Calculated properties

r2SCAN+rVV10 gives F5KLuNa (space group Ama2) a lowest zone-center optical phonon frequency of 19 cm⁻¹ and a highest Γ-point phonon frequency including LO–TO splitting of 494 cm⁻¹. r2SCAN+D4 gives bismuth sulfide (Bi2S3) (space group R-3m) a lowest zone-center optical phonon frequency of 40 cm⁻¹, a highest Γ-point phonon frequency including LO–TO splitting of 268 cm⁻¹ and a mean infrared-active phonon frequency of 104 cm⁻¹. r2SCAN+rVV10 predicts that Cl2Na5S4V (space group Amm2) has a lowest zone-center optical phonon frequency of 71 cm⁻¹, a highest Γ-point phonon frequency including LO–TO splitting of 511 cm⁻¹ and a mean infrared-active phonon frequency of 137 cm⁻¹. r2SCAN+D4 predicts that O13P2Te4 (space group P21/c) has a lowest zone-center optical phonon frequency of 31 cm⁻¹, a highest Γ-point phonon frequency including LO–TO splitting of 1197 cm⁻¹ and a minimum principal static dielectric constant εs,min of 15.88. r2SCAN+rVV10 predicts that tetragonal bismuth oxychloride has a lowest zone-center optical phonon frequency of 70 cm⁻¹, a highest Γ-point phonon frequency including LO–TO splitting of 542 cm⁻¹ and a minimum principal static dielectric constant εs,min of 11.60. r2SCAN+rVV10 gives Lu2N6ReTa (space group Pc) a lowest zone-center optical phonon frequency of 61 cm⁻¹ and a highest Γ-point phonon frequency including LO–TO splitting of 946 cm⁻¹. r2SCAN+D4 gives BiBr2O (space group C2/m) a lowest zone-center optical phonon frequency of 25 cm⁻¹ and a highest Γ-point phonon frequency including LO–TO splitting of 522 cm⁻¹. r2SCAN+rVV10 predicts that I4Li2Mg (space group I-42m) has a lowest zone-center optical phonon frequency of 42 cm⁻¹, a highest Γ-point phonon frequency including LO–TO splitting of 340 cm⁻¹ and a mean infrared-active phonon frequency of 182 cm⁻¹. r2SCAN+rVV10 gives AlF6LiNa2 (space group Ibca) a lowest zone-center optical phonon frequency of 54 cm⁻¹ and a highest Γ-point phonon frequency including LO–TO splitting of 705 cm⁻¹. r2SCAN+rVV10 predicts that Al3ClLi4O12Si3 (space group P-43n) has a lowest zone-center optical phonon frequency of 107 cm⁻¹ and a highest Γ-point phonon frequency including LO–TO splitting of 1054 cm⁻¹. r2SCAN+rVV10 gives Hf3O7Rb2 (space group P2/m) a lowest zone-center optical phonon frequency of 37 cm⁻¹ and a highest Γ-point phonon frequency including LO–TO splitting of 887 cm⁻¹. GGA-PBEsol gives CaPtH2 (space group P4/mmm) a lowest zone-center optical phonon frequency of 150 cm⁻¹ and an ω_max(Γ) without LO-TO splitting of 1151 cm⁻¹. r2SCAN+rVV10 predicts that O9Te4 (space group R-3) has a lowest zone-center optical phonon frequency of 68 cm⁻¹, a highest Γ-point phonon frequency including LO–TO splitting of 810 cm⁻¹ and a minimum principal static dielectric constant εs,min of 6.64. r2SCAN+rVV10 gives Ca2Cl7Li3 (space group P-1) a lowest zone-center optical phonon frequency of -89 cm⁻¹ and a highest Γ-point phonon frequency including LO–TO splitting of 381 cm⁻¹. r2SCAN+rVV10 predicts that KTe2Y (space group R-3m) has a lowest zone-center optical phonon frequency of 94 cm⁻¹ and a highest Γ-point phonon frequency including LO–TO splitting of 197 cm⁻¹. GGA-PBEsol gives FeNbP (space group Pnma) a lowest zone-center optical phonon frequency of 148 cm⁻¹, an ω_max(Γ) without LO-TO splitting of 442 cm⁻¹ and a root-mean-square vibrational frequency of 294 cm⁻¹. r2SCAN+rVV10 gives BaLiP (space group P63/mmc) a lowest zone-center optical phonon frequency of 64 cm⁻¹, a highest Γ-point phonon frequency including LO–TO splitting of 398 cm⁻¹ and a mean infrared-active phonon frequency of 126 cm⁻¹. r2SCAN+rVV10 gives B2F7Rb (space group P1) a lowest zone-center optical phonon frequency of 27 cm⁻¹ and a highest Γ-point phonon frequency including LO–TO splitting of 1311 cm⁻¹. r2SCAN+rVV10 predicts that β-lithium phosphate (space group Pmn21) has a lowest zone-center optical phonon frequency of 164 cm⁻¹ and a highest Γ-point phonon frequency including LO–TO splitting of 1141 cm⁻¹. r²SCAN gives N2PtW (space group P-6m2) a lowest zone-center optical phonon frequency of 94 cm⁻¹ and an ω_max(Γ) without LO-TO splitting of 841 cm⁻¹. r2SCAN+rVV10 gives hexagonal barium bromide a lowest zone-center optical phonon frequency of 43 cm⁻¹, a highest Γ-point phonon frequency including LO–TO splitting of 164 cm⁻¹ and a mean infrared-active phonon frequency of 65 cm⁻¹.